Simulation summary

Crystal	Symmetry	Case	Method	Remark	Result
PtAs2	Pa-3	self-trapped electron	r2SCAN	no self-trapped carrier was found	trapping energy E_trap 0.00 eV
single-layer BiOCl/TaSe₂ interface	-	-	r2SCAN+rVV10	-	work of adhesion W_adh for rigid separation 0.228 J/m²; sheet-to-surface distance 3.30 Å; contact work function 5.59 eV